Computed values

| Crystal | Symmetry | Functional | Result |
|---|---|---|---|
| Ag6AuBi | P4/mmm | r2SCAN | Ag–Ag nearest-neighbor distance 2.88 angstrom; shortest Ag–Au bond length 2.88 angstrom; shortest Ag–Bi bond length 3.01 angstrom |
| LaOSe | Cmce | r2SCAN | Se–Se nearest-neighbor distance 2.39 angstrom; shortest La–O bond length 2.41 angstrom |
| christelite (Cu2Zn3(SO4)2(OH)6·4H2O) | - | r²SCAN+U | shortest H–O bond length 0.97 angstrom; shortest S–O bond length 1.48 angstrom; shortest Cu–O bond length 1.94 angstrom; shortest Zn–O bond length 2.04 angstrom |
| C16H10I2O2 | C2/c | r²SCAN+rVV10 | shortest C–H bond length 1.08 angstrom; shortest C–O bond length 1.22 angstrom; C–C nearest-neighbor distance 1.33 angstrom; shortest C–I bond length 2.10 angstrom |